Computed values

Ca2CrNbO6 (space group P21/c) by HSE06 (remark: not the ground state) → volume of the unit cell (20 atoms) 228.2 Å³, volume per atom 11.41 Å³
TaPd3Au2 (space group Cmmm) by r²SCAN → volume of the unit cell (12 atoms) 191.6 Å³
Sn2RuSc3Ca2 (space group P4/mmm) by r²SCAN → volume of the unit cell (Z = 2) 408.3 Å³, volume per atom 25.52 Å³
K4I3Cl (space group Pm-3m) by PBE → volume of the unit cell 347.5 Å³, number of formula units Z 1, volume per atom 43.44 Å³